{"compound": "Cr3Si-type triniobium aluminide", "method": "DFT-PBEsol", "cell volume V (Z = 2) [Å³]": 135.7}
{"compound": "Ba2O6TiZr", "space_group": "Fm-3m", "method": "rigid-ion Morse (force field)", "unit-cell volume [Å³]": 548.4, "number of formula units Z": 4}
{"compound": "epsilon-Fe2N-type tungsten semicarbide", "method": "DFT (r2SCAN)", "unit cell volume (9 atoms) [Å³]": 112.2}
{"compound": "Mo2NbS8W", "space_group": "Cm", "method": "PBE+D3(BJ)", "cell volume V (Z = 2) [Å³]": 416.3}
{"compound": "PtV", "space_group": "P4/mmm", "method": "MACE-MPA-0 (machine-learned potential)", "unit cell volume (Z = 1) [Å³]": 28.50}
{"compound": "Co7CuFe", "space_group": "R3", "method": "DFT (r2SCAN)", "unit cell volume (hexagonal axes, 27 atoms) [Å³]": 301.1, "volume per atom [Å³]": 11.15}
{"compound": "Cd2Ru", "space_group": "I4/mcm", "method": "DFT-PBEsol", "conventional cell volume (Z = 4) [Å³]": 224.0}
{"compound": "ThZrBi", "space_group": "P4/nmm", "method": "r2SCAN+rVV10", "volume of the conventional unit cell [Å³]": 168.2, "number of atoms in the cell": 6, "volume per atom [Å³]": 28.04}
{"compound": "ordered AgHg2BSe1.5S2.5", "space_group": "P1", "method": "DFT-PBEsol", "unit cell volume [Å³]": 341.8, "number of atoms in the cell": 16, "volume per atom [Å³]": 21.36}
{"compound": "HfNb2P6Sc3", "space_group": "C2/m", "method": "DFT-PBEsol", "unit cell volume [Å³]": 408.4, "number of formula units Z": 2}
{"compound": "Cu2Gd", "space_group": "P6/mmm", "method": "DFT (r2SCAN)", "cell volume V [Å³]": 55.56, "number of atoms in the cell": 3}
{"compound": "Sr2TiSnO6", "space_group": "P4/mmm", "method": "SevenNet-l3i5 (machine-learned potential)", "unit cell volume [Å³]": 130.8, "number of formula units Z": 1}
{"compound": "CoNi3Si4", "space_group": "R3", "method": "DFT (r2SCAN)", "volume of the conventional unit cell (hexagonal axes) [Å³]": 261.6, "number of formula units Z": 3}
{"compound": "titania", "space_group": "P42/nmc", "method": "PET-OMAD-S (machine-learned potential)", "unit cell volume [Å³]": 57.82, "number of formula units Z": 2, "volume per atom [Å³]": 9.636}
{"compound": "CIn2Te", "space_group": "Cm", "method": "DFT-PBE", "cell volume V [Å³]": 203.5, "number of atoms in the cell": 8, "volume per atom [Å³]": 25.44}
{"compound": "Ba2BiRb2Sb", "space_group": "P-4m2", "method": "PBE0", "unit cell volume [Å³]": 605.0, "number of formula units Z": 2, "volume per atom [Å³]": 50.42}